Simulation summary

Crystal, Symmetry, System, Functional, Result
diamond cubic Si, Fd-3m, P on Si's site next to interstitial C, r2SCAN, (1+/0) charge transition level above the VBM 0.04 eV; (0/1-) charge transition level above the VBM 0.46 eV
Sc₆Bi₃TeSe₂, No. 12, -, r2SCAN, lowest zone-center optical phonon frequency (negative if imaginary) 58.34 1/cm
Co3InSnS2, R-3m, "N on S's site, in the growth that favours it most", r2SCAN with HSE06 band edges, "E_f(q = +1, EF = E_VBM) 1.62 eV; E_f(q = 0, EF = E_VBM) 1.85 eV; E_f(q = -1, EF = E_VBM) 2.32 eV"
Y₂PdGe₃, No. 69, -, r2SCAN, unscreened intraband plasma energy 3.23 eV; lowest principal unscreened plasma frequency 2.85 eV; lowest-energy plasmon 15.35 eV; solar absorptance of an opaque sample 50 %; daylight transmission at 10 nm thickness 23 %; hyperbolic window width 0.00 eV